Simulation summary

Mg2WO5 (space group Cmcm, orthorhombic) | PET-OMat-S (machine-learned potential) | Voigt–Reuss–Hill shear modulus 63.19 GPa | VRH Young's modulus 161.6 GPa | polycrystalline Poisson's ratio ν (Hill average) 0.279 | longitudinal sound velocity vl (polycrystalline) 6.323 km s⁻¹ | polycrystalline transverse sound velocity 3.502 km s⁻¹ | θD^el 499.3 K
SrSbPO6 (space group P312) | optPBE-vdW | Voigt–Reuss–Hill shear modulus 57.32 GPa | VRH Young's modulus 147.2 GPa | elastic stiffness constant C11 264.6 GPa | elastic stiffness constant C12 115.4 GPa | elastic stiffness constant C13 53.77 GPa
Ag2MgSiS3Se (space group Cm, monoclinic) | MACE-MPA-0 (machine-learned potential) | Voigt–Reuss–Hill shear modulus 14.91 GPa | VRH Young's modulus 40.84 GPa | polycrystalline Poisson's ratio ν (Hill average) 0.370 | longitudinal sound velocity vl (polycrystalline) 4.271 km s⁻¹ | polycrystalline transverse sound velocity 1.940 km s⁻¹ | θD^el 228.2 K
Sc3AlB8 (space group P6/mmm, hexagonal) | PET-OMAD-S (machine-learned potential) | Voigt–Reuss–Hill shear modulus 170.7 GPa | VRH Young's modulus 387.6 GPa | elastic stiffness constant C11 487.6 GPa | elastic stiffness constant C12 57.45 GPa | elastic stiffness constant C13 44.15 GPa | elastic stiffness constant C33 349.4 GPa